DFT results

MS1 predicts that Li2HOCl (P4mm) has an electron effective mass m* of 0.52 m_0.

r2SCAN gives ordered ZnSnAs0.25P1.25Sb0.5 (No. 1) an electron effective mass m* of 0.06 m_0.

r²SCAN+D3(BJ) predicts that ordered Y2Al0.5Ga0.5N3 (No. 12) has an electron effective mass m* of 0.34 m_0.

r²SCAN+rVV10 gives HgReO4Cl (No. 12) an electron effective mass m* of 2.80 m_0.

r²SCAN+U+rVV10 gives Li2MnI4 (I-42m) an electron effective mass m* of 29.00 m_0.

r2SCAN gives SnIrTe (P21/c) an electron effective mass m* of 0.62 m_0.

r²SCAN+rVV10 gives C8H13NO3S (No. 4) an electron effective mass m* of 1.30 m_0.

r²SCAN+rVV10 gives TlCu2ICl2 (No. 11) an electron effective mass m* of 0.47 m_0.

r2SCAN predicts that Cs3SmF6 (No. 12) has an electron effective mass m* of 0.51 m_0.

r²SCAN+D3(BJ) predicts that CAsF5N2OSe2 (No. 14) (on the lattice of CAsF5N2OS2) has an electron effective mass m* of 3.65 m_0.

r2SCAN gives KScSnF6 (P3) an electron effective mass m* of 1.40 m_0.

r²SCAN+rVV10 predicts that Si2C3H6Cl4 (No. 2) has an electron effective mass m* of 1.50 m_0.

r2SCAN gives Al10Si2O19 (No. 6) an electron effective mass m* of 0.74 m_0.

r²SCAN+rVV10 gives Li2SrPuCl8 (No. 10) an electron effective mass m* of 8.90 m_0.

r²SCAN+U predicts that GdBiCr2O8 (No. 44) has an electron effective mass m* of 2.90 m_0.

r2SCAN predicts that Bi2MgInO6 (No. 146) has an electron effective mass m* of 1.80 m_0.